DFT results

Zr5HgIn4 (P4/mmm)
functional: DFT (r2SCAN)
free-carrier plasma energy without interband screening: 4.42 eV
smallest eigenvalue of the unscreened plasma frequency tensor: 2.94 eV
lowest plasmon excitation energy: 14.30 eV
solar absorptance of an opaque sample: 46 %
daylight transmission at 10 nm thickness: 29 %
hyperbolic window width: 0.00 eV

SnB2O3F2 (P31m)
functional: r²SCAN+rVV10 and r²SCAN
frequency of the most intense Raman mode: 127 cm^-1
Raman peak area percent (strongest line): 27
absolute Raman efficiency of the dominant peak: 32 ×10⁻⁹ per cm per sr
Raman efficiency (total): 120 ×10⁻⁹ per cm per sr
orientationally averaged clamped-ion permittivity: 3.32

β-Sn2P2O7 (P-1), (001) surface, ending in Sn over O
functional: DFT (r2SCAN)
surface energy γ: 0.27 J/m²

Pb5ZnS2Te4 (Cm)
functional: DFT (LDA)
remark: doubtful: it includes the strain energy of another functional's geometry
ΔEf: -0.32 eV/atom

Fr2Na3I2Br3 (C2/m)
functional: DFT (PBEsol)
ΔEf: -1.61 eV/atom

Al2Si2O7, (010) surface slab, about 12 Å thick (on the ordered crystal's own axes), with Ga for the outermost Al
functional: DFT (PBEsol)
electron affinity (EA): 3.43 eV

LaYZn2Ga2 (P3m1)
functional: DFT (r2SCAN)
minimum Zn–Ga interatomic distance: 2.59 Å
minimum Y–Zn interatomic distance: 2.96 Å
minimum La–Ga interatomic distance: 3.13 Å

La4RhInGe4 (C2/m)
functional: DFT (r2SCAN)
minimum Rh–Ge interatomic distance: 2.55 Å
shortest Ge–Ge distance: 2.63 Å
minimum In–Ge interatomic distance: 3.02 Å
minimum La–Ge interatomic distance: 3.06 Å

NaLaHgBr6 (P312), at 1 GPa
functional: DFT (r2SCAN)
computed minimum direct band gap: 2.670 eV

manganese monosulfide (Cmc2_1), on the lattice of MnSe
functional: optB88-vdW+U+SOC
computed band gap Eg: 2.73 eV

Mg2PdTe2 (I-42d), (101) slab
functional: DFT (r2SCAN)
surface energy γ: 0.53 J/m²

Ca2NiGe (R3m)
functional: r²SCAN+rVV10
elastic stiffness C11: 85.0 GPa
elastic stiffness C12: 30.4 GPa
elastic stiffness C13: 13.0 GPa
elastic stiffness C33: 38.7 GPa
elastic stiffness C44: 6.3 GPa
elastic stiffness C14: 2.8 GPa

OsSn2 (I4/mcm), -3% uniaxial strain along [100]
functional: OFR2
DOS within ~0.2 eV of EF: 0.661 states/eV per atom

Cr(SO4)F (P-1)
functional: r²SCAN+U
largest sphere-integrated spin magnetic moment: 2.40 μ_B

rock-salt caesium fluoride (Fm-3m)
functional: DFT (LDA)
static dielectric constant ε0: 8.6
experimental value: static permittivity 8.22 (NaCl structure, 350 K)

tungsten digermanide (Pnma)
functional: DFT (r2SCAN)
L* (CIELAB colour): 74
CIELAB a* (+ red, − green): -1
CIELAB yellow-blue coordinate b*: -2
chroma in the CIE L*a*b* colour space: 2

Zr4VCr3Ge4 (C2/m)
functional: r²SCAN+rVV10
remark: doubtful: the cell and its end members may not have kept one structure
enthalpy of mixing ΔH_mix from the I4/mmm end members ZrVGe and ZrCrGe: -42.69 meV/atom

discandium trisulfide (Fddd), Zn on the Sc site, site 16g at 0.12 0.12 0.04
functional: r²SCAN with HSE06 band edges
remark: further charges may be stable
ε(−1/+1) − Ev: 0.36 eV
Ec − ε(−1/+1): 1.63 eV

amorphous Hf62Si38 oxide
functional: r²SCAN+rVV10
remark: a learned potential made the glass; this method failed its lab check; its conductivities tend to be low
κAF(300 K): 0.669 W/(m K)
thermal diffusivity (300 K): 0.294 mm²/s

maleevite (BaSi2B2O8)
functional: DFT (r2SCAN)
bulk elastic modulus: 76 GPa

Nb4Fe4Si7 (I4/mmm)
functional: DFT (r2SCAN)
max. atomic moment: 1.62 μ_B
magnetization: 0.00 T
modulus of the electron spin polarization P(EF): 0.00 %
energy change from FM to the most stable non-FM ordering: -23 meV per magnetic atom

Co6O5F7 (P1)
functional: r²SCAN+U
B/G: 2.57
longitudinal wave speed cL: 6.74 km s⁻¹
shear-wave speed cs: 3.41 km s⁻¹
Debye-averaged speed of sound: 3.82 km s⁻¹
Debye temperature (ΘD): 521 K
κph,min: 1.6 W/(m K)

Bi4SeS2 (R-3m)
functional: r²SCAN+rVV10
plasma energy: 1.33 eV
vF,rms: 4.18 ×10⁵ m/s
ρ0λ product: 127 ×10⁻¹⁶ Ω m²
smallest intraband plasma frequency: 0.84 eV
maximum Drude plasma frequency: 1.52 eV
ρλ along the most favorable axis: 97.8 ×10⁻¹⁶ Ω m²

C12H11Br2HgN3O2 (P-1)
functional: r²SCAN+rVV10
volume per atom: 11.5 Å³/atom

sodium beta-alumina (NaAl11O17)
functional: PBE+D3
ΔEf: -2.98 eV/atom

SrCaSi (Pnma), P on the Si site, in the growth that favours it most
functional: r²SCAN with HSE06 band edges
remark: further charges may be stable
formation energy at the VBM for charge state +1: -0.53 eV
formation energy at the VBM for charge state 0: 0.32 eV

Y4Hg3F18 (I-43m)
functional: hybrid DFT (HSE06)
computed band gap Eg: 4.96 eV

Fe4Rh4Pt5 (I4/m)
functional: DFT (r2SCAN)
plasma energy: 3.86 eV
vF,rms: 3.31 ×10⁵ m/s
ρ0λ product: 12.9 ×10⁻¹⁶ Ω m²
smallest intraband plasma frequency: 3.75 eV
maximum Drude plasma frequency: 4.08 eV
ρλ along the most favorable axis: 10.5 ×10⁻¹⁶ Ω m²

Cs2TaBr5Cl (I4mm)
functional: r²SCAN+rVV10
effective mass of holes in the a–b plane: 16 m₀
hole eff. mass (c direction): 28 m₀

SrCu (R-3m)
functional: BEEF-vdW
remark: doubtful: it includes the strain energy of another functional's geometry
ΔEf: -0.13 eV/atom

CsZnCrCl6 (P312)
functional: r²SCAN+U+rVV10
energy above the hull (EAH): 46 meV/atom
crystal density: 2.94 g cm⁻³

Mo3Si on top of Si (110), with Ga segregation
functional: DFT (r2SCAN)
interfacial energy σ: 1.21 J/m²